Computed values

## orthorhombic Zn3Se2S in Imm2, #44, Li replacing Zn
the study of a defect in DD-RSH-CAM (in r2SCAN+rVV10's lattice) results
EC − ED (DD-RSH-CAM): 3.01 eV
DD-RSH-CAM acceptor transition level of the defect relative to the valence band maximum: 0.31 eV
deepest defect level from the nearest band edge (DD-RSH-CAM): 0.31 eV